Calculated properties

compound	space group	method	σ_abs/V for a small spherical nanoparticle in water at λ = 400–700 nm [μm²/μm³]	σ_abs/V for a small spherical nanoparticle in water at λ = 700–1350 nm [μm²/μm³]
Sc8P3NSe3	R-3m	r2SCAN	15	13